Calculated properties

compound	symmetry	method	result
Ca₂P₃Pt₇V	I4̄m2	r2SCAN	electric field gradient (EFG) Vzz at calcium nuclei -0.59 ×10²¹ V/m²; (Vxx − Vyy)/Vzz at the Ca site 0.28; Ca NQCC (absolute value) 0.583 MHz; highest ν_NQR(Ca) 0.124 MHz; electric field gradient (EFG) Vzz at vanadium nuclei 1.43 ×10²¹ V/m²; (Vxx − Vyy)/Vzz at the V site 0.00
GaPt₃Rh	Cmcm	r2SCAN	electric field gradient (EFG) Vzz at rhodium nuclei 2.46 ×10²¹ V/m²; electric field gradient (EFG) Vzz at gallium nuclei -1.35 ×10²¹ V/m²; (Vxx − Vyy)/Vzz at the Ga site 0.94; Ga NQCC (absolute value) 5.57 MHz; highest ν_NQR(Ga) 3.17 MHz